Q: What does PET-OMat-S (machine-learned potential) give for YNbO4 (P-4m2)?
A: The volume of the conventional unit cell (6 atoms) is 70.99 Å³.

Q: What does optB88-vdW give for tetragonal zirconium molybdenum nitride ZrMoN2 (P4/mmm)?
A: The unit cell volume is 45.12 Å³, the number of formula units Z is 1 and the volume per atom is 11.28 Å³.

Task: estimate the r2SCAN+rVV10 result for trigonal BiSbTe (P3m1).
Answer: cell volume (9 atoms) 300.9 Å³ and volume per atom 33.43 Å³

Task: estimate the LDA result for trigonal WMo2 intermetallic (P-3m1).
Answer: conventional cell volume 45.38 Å³, number of formula units Z 1 and volume per atom 15.13 Å³

Q: What does r2SCAN+rVV10 give for trigonal MoPt2Se3Te3 (P3m1)?
A: The volume of the unit cell (9 atoms) is 213.3 Å³ and the volume per atom is 23.70 Å³.

Task: estimate the PBE+U result for hexagonal europium zinc germanide Eu2Zn6Ge3 (P-62m).
Answer: unit cell volume (Z = 1) 221.5 Å³ and volume per atom 20.14 Å³

Q: What does MACE-MPA-0 (machine-learned potential) give for CaSe (P63/mmc)?
A: The volume of the conventional unit cell is 129.1 Å³ and the number of atoms in the cell is 4.

Q: What does r2SCAN+rVV10 give for hexagonal Sr(SH)Br (P63mc)?
A: The conventional cell volume (8 atoms) is 226.9 Å³ and the volume per atom is 28.36 Å³.

Task: estimate the PBEsol result for orthorhombic Ca2Zn3Se4Te (Imm2).
Answer: unit-cell volume 555.2 Å³, number of formula units Z 2 and volume per atom 27.76 Å³

Q: What does r²SCAN give for LaAgHg5 (P4/mmm)?
A: The cell volume V (7 atoms) is 179.3 Å³.

Task: estimate the MACE-MPA-0 (machine-learned potential) result for rhombohedral titanium gallium oxide TiGaO3 (R3c).
Answer: unit cell volume (hexagonal axes, Z = 6) 316.7 Å³ and volume per atom 10.56 Å³

Task: estimate the r²SCAN result for Sr3Fe2O7 (I4/mmm).
Answer: unit cell volume (Z = 2) 295.0 Å³

Task: estimate the PBEsol result for SrMgGaAl2 (Imm2).
Answer: conventional cell volume 223.4 Å³, number of atoms in the cell 10 and volume per atom 22.34 Å³

Q: What does MACE-MPA-0 (machine-learned potential) give for Mg2In3AlO8 (R-3m)?
A: The volume of the unit cell (hexagonal axes) is 517.5 Å³ and the number of formula units Z is 3.

Task: estimate the PBEsol result for Ca2NbSnO6 (I4/m).
Answer: conventional cell volume (Z = 2) 256.6 Å³

Q: What does r2SCAN+D3(BJ) give for monoclinic AgTeO3 (C2/m)?
A: The unit cell volume is 299.7 Å³ and the number of atoms in the cell is 20.